When CsPbI₃ (cesium lead iodide) (No. 63) is calculated with r²SCAN, the unit cell volume (Z = 4) is 939.6 Å³.
When GaSb (gallium antimonide) is calculated with PET-OMAD-S (machine-learned potential), the unit cell volume (Z = 4) is 228.1 Å³.
We ran HSE06 on NbMo2Ru9 (P-3m1) and found that its unit cell volume is 166.9 Å³, its number of formula units Z is 1 and its volume per atom is 13.91 Å³.
When chalcopyrite CuBS₂ is calculated with PBEsol, the unit cell volume is 219.8 Å³ and the number of formula units Z is 4.
When AgZr2S3Cl3 (P31m) is calculated with r2SCAN+rVV10, the unit cell volume is 222.5 Å³ and the number of atoms in the cell is 9.
When Mo₄SbAs₃ (No. 6) is calculated with r²SCAN, the unit cell volume is 137.1 Å³ and the number of atoms in the cell is 8.
We ran r²SCAN on PdNi2 (P-3m1) and found that its unit cell volume is 73.66 Å³ and its number of atoms in the cell is 6.
When GaInCuAgTe₄ (No. 82) is calculated with HSE06+D3, the unit cell volume is 465.4 Å³, the number of atoms in the cell is 16 and the volume per atom is 29.09 Å³.
We ran r²SCAN on Mo₂IrO₆ (molybdenum iridium oxide) (No. 164) (remark: not the ground state) and found that its unit cell volume (Z = 1) is 89.40 Å³.
We ran PBE on BaNiO₃ (barium nickel oxide) (No. 62) and found that its unit cell volume is 275.8 Å³, its number of formula units Z is 4 and its volume per atom is 13.79 Å³.
When ZrZnInAl intermetallic (No. 123) is calculated with r²SCAN, the unit cell volume is 146.8 Å³ and the number of formula units Z is 2.
We ran SOGGA on Hg8N4I3Cl (P-3m1) and found that its unit cell volume is 439.0 Å³ and its number of formula units Z is 1.